DFT results

With r²SCAN, we obtain for Nd3CuSnS7 (P6_3, hexagonal) a position of the strongest infrared absorption band of 225 1/cm, an IR intensity of the most intense mode of 1557 km/mol, a total infrared absorption intensity of 4827 km/mol and a wavenumber of the highest-lying longitudinal polar phonon of 394 1/cm.